First-principles data

the Ra-Zn-Bi compound Ra2ZnBi2 (space group Ibam) was studied in r²SCAN shifted to the HSE06 gap + SOC, where its refractive index along the a axis at 589 nm equals 3.49, its refractive index for 589 nm light polarised parallel to the b-axis equals 3.17 and its c-axis refractive index at 589 nm equals 3.79.